{"formula": "Lu4B2O9", "sg": "Cm", "xc": "PBE0", "theoretical least direct gap [eV]": 5.55, "density [g/cm³]": 8.14, "energy above competing phases [meV/atom]": 53}
{"formula": "Cs2ZnNiO4", "sg": "I-4", "xc": "r2SCAN+U", "remark": "the magnetic order is undecided", "largest atomic moment [μB]": 1.95, "magnetisation [T]": 0.00}